DFT results

r2SCAN run on BeZn2S3 (space group R3m) finished: unit-cell volume (hexagonal axes, 18 atoms) = 321.3 Å³, volume per atom = 17.85 Å³
PET-OMat-S (machine-learned potential) run on Mg2Al2FeS6 (space group C2/m) finished: unit-cell volume (Z = 2) = 400.6 Å³